Simulation summary

PtBr2Cl2 in Cmmm, orthorhombic by r2SCAN+rVV10 shifted to the HSE06 gap -> computed onset above band gap 0.35 eV, onset of direct absorption at 10 per μm 2.16 eV, direct absorption at 589 nm 5.8 per μm, efficiency of an ideal solar cell 0.5 μm thick by direct absorption 19.5 %